Computed values

Compound	Space group	System	Method	Remark	Result
In6WO12	R-3, #148	In 3d XPS peak, reference: indium, in space group 139	r2SCAN	-	binding energy below the valence band edge 442.39 eV; core-level binding energy shift -1.51 eV; initial-state component of the XPS chemical shift -3.14 eV; relaxation contribution to the binding energy shift 1.63 eV
Fm-3m BaSe(100) on F-43m ZnS(100)	-	-	r2SCAN+rVV10 with HSE06 band edges	-	Ev(BaSe) - Ev(ZnS) -0.204 eV; Ec(BaSe) - Ec(ZnS) -0.941 eV
CaZn	Pm-3m, #221	(110) surface plane, 10.2 Å thick film	r2SCAN	-	surface energy γ 0.71 J/m^2
SiAsTe3	R-3, #148	neutral Te vacancy defect, Te-rich limit	r2SCAN+rVV10	-	formation energy 1.50 eV
P-3m1 Mg3Sb2(0001) on R-3c Al2O3(0001), fit 2	-	-	r2SCAN+rVV10	-	W_sep 2.22 J/m^2; closest atomic contact across the interface 2.21 angstrom; interfacial dipole energy 1.31 eV
La2Au4Zn3Ge	P-4m2, #115	-	r2SCAN	-	perceptual lightness L* 84; a* 0.00; yellowness (b*) 7; CIELAB chroma C* 7
Fr2LiYBr6	Fm-3m, #225	-	r2SCAN+rVV10	-	⟨q_Bader⟩(Fr) 0.86 e; ⟨q_Bader⟩(Li) 0.92 e; ⟨q_Bader⟩(Y) 2.08 e; ⟨q_Bader⟩(Br) -0.79 e
TaMn4Pt	F-43m, #216	-	WC	doubtful: the average over energy may be far from the value at the Fermi level itself, and can even change the other way	density of states within about 0.2 eV of the Fermi energy 1.345 states/eV per atom